Computed values

Crystal  Symmetry  Case  Functional  Remark  Result
MnInAl2  I4/mmm, No. 139  -  HSE12s  -  calculated energy band gap 0.00 eV
Mg2Pd2Al  Immm, No. 71  +0.5% uniaxial strain along [001]  PET-OMAD-S (machine-learned potential)  -  lowest Γ-point phonon frequency excluding acoustic modes (imaginary reported as negative) 66.78 cm-1
BaZnTe2O7  Ama2, No. 40  -  r²SCAN  -  √⟨u_a²⟩ of Te at 298 K 0.068 Å; root-mean-square displacement of tellurium atoms along b at 298 K 0.074 Å; r.m.s. amplitude of thermal vibration of Te along the c-axis at T = 298 K 0.068 Å; √⟨u_a²⟩ of O at 298 K 0.093 Å; root-mean-square displacement of oxygen atoms along b at 298 K 0.103 Å; r.m.s. amplitude of thermal vibration of O along the c-axis at T = 298 K 0.084 Å
Cs2Ag2MnCl6  C2/m, No. 12  -  r2SCAN+U+rVV10  -  antiferromagnetic ordering temperature 5.3 K; magnetic ordering temperature in the mean-field approximation 13 K; Curie–Weiss temperature -19 K
MnNi3Ge2  P21/m, No. 11  double counting: fixed, bands: r2scan, kelvin: 600  r2SCAN+DMFT at 600 K with a fixed double counting  -  minimum of the magnetic-ion character at the VBM and at the CBM (DMFT, 0 if gapless or if the gap is set by a wide band) 0.00 %
GdTeI  Pmmn, No. 59  -  r2SCAN+rVV10  -  electron m* (∥ b) 1.3 m_0; electron effective mass along the a axis 1.8 m_0; electron m* (∥ c) 2.8 m_0
ScAgIn  P-6m2, No. 187  -  r²SCAN  -  cell volume per atom 20.8 Å3/atom
TlBiP2Se6  P21/c  -  r2SCAN+rVV10  -  mean atoms-in-molecules (AIM) basin volume for Tl 29.9 Å^3; mean atoms-in-molecules (AIM) basin volume for Bi 23.9 Å^3; mean atoms-in-molecules (AIM) basin volume for P 14.8 Å^3; mean atoms-in-molecules (AIM) basin volume for Se 30.6 Å^3
Hf4Ti3Nb  Pmm2  -  r²SCAN  -  optical reflectivity R at 450 nm 57 %; optical reflectivity R at 550 nm 60 %; optical reflectivity R at 633 nm 61 %; optical reflectivity R at 650 nm 61 %
ordered MoSe1.5Te0.5  Pm, No. 6  substitutional W on the Mo site (W_Mo) (next to 2 Mo, 5 Se and 1 Te), 1 in 8  rVV10  -  mean density of states in a window of roughly ±0.4 eV centred on EF 0.330 states/eV per atom
NaAgCu2Cl4  I-42m, No. 121  -  r²SCAN  -  formation energy -0.91 eV atom⁻¹
Fe2Pd5  C2/c, No. 15  -0.8% uniaxial strain along [010]  PBEsol+DMFT  -  largest lasting magnetic moment of any d shell in the paramagnetic regime 2.935 μB; maximum short-time (τ = 0) d-shell moment 3.051 μB
La2Rh5Ge4  Fmmm, No. 69  -  r²SCAN  -  unscreened free-carrier plasma energy ħω_p 3.44 eV; smallest principal Drude plasma energy ħω_p 2.41 eV; lowest plasmon energy 12.58 eV; solar absorptance of an opaque sample 46 %; VLT (10 nm film) 30 %; width of the hyperbolic frequency range 0.00 eV
CsTe2O6  Fd-3m, No. 227  -  r²SCAN  -  electric field gradient Vzz at Cs 0.00 ×10²¹ V/m²; electric field gradient Vzz at Te -6.85 ×10²¹ V/m²; EFG asymmetry parameter η at the Te site 0.00; electric field gradient Vzz at O 15.9 ×10²¹ V/m²; EFG asymmetry parameter η at the O site 0.30; absolute value of the nuclear quadrupole coupling constant of oxygen 9.86 MHz
Mg5FeNi2O8  P4/mmm  -  OFR2  not the ground state  mean density of states in a window of roughly ±0.4 eV centred on EF 0.198 states/eV per atom; spin polarisation near the Fermi level -78.91 %; largest atomic spin magnetic moment 3.657 μB
AcRuSiH  P4/nmm  -  r²SCAN  -  optical reflectivity R at 450 nm 34 %; optical reflectivity R at 550 nm 44 %; optical reflectivity R at 633 nm 37 %; optical reflectivity R at 650 nm 36 %
Ni2V2O7  C2/m  -  r2SCAN+U and HSE06  -  highest LO frequency of the IR-active modes 1045 cm-1
Zr6RhGa  R-3, No. 148  -  r²SCAN  -  optical reflectivity R at 450 nm 57 %; optical reflectivity R at 550 nm 66 %; optical reflectivity R at 633 nm 67 %; optical reflectivity R at 650 nm 67 %
Nb5B6  Cmmm  at 300 K  r²SCAN  -  cubic-to-harmonic force ratio in percent at classical thermal displacements 11; percent of heat-carrying phonon scattering due to four-phonon processes 3; percentage contribution of tunneling to thermal conductivity 0.00
Ni3Ir on amorphous HfO2  -  -  r²SCAN  a learned potential made the glass; this method failed a lab check: effective work function on HfO₂  effective gate work function φm,eff 4.41 eV
Ba3LaIrO6  R-3c, No. 167  -  r²SCAN  -  bulk modulus divided by modulus of rigidity 2.16; longitudinal sound velocity vL 4.74 km/s; shear sound velocity 2.54 km/s; average speed of sound 2.83 km/s; θD 329 K; minimum lattice thermal conductivity 0.83 W/(m K)
Ti6Mn5Pt  Immm  (100) surface, ending in Ti6Mn5Pt over Ti6Mn5Pt  r²SCAN  -  displacement of surface platinum atoms away from the middle of the slab -0.07 Å; displacement of surface manganese atoms away from the middle of the slab -0.05 Å; displacement of surface titanium atoms away from the middle of the slab 0.22 Å
P42/mnm TiO2(110)/I41/amd HfSiO4(100) stack  -  -  r2SCAN+rVV10  -  work of separation (WoS) 0.767 J m⁻²; shortest interatomic distance across the interface 2.08 Å; interfacial dipole energy 0.484 eV
P-3m1 La2O3(0001) on Pm-3m TlBr(110)  -  -  r2SCAN+rVV10 with HSE06 band edges  -  valence band offset of La2O3 with respect to TlBr -0.77 eV; conduction band offset of La2O3 with respect to TlBr 2.66 eV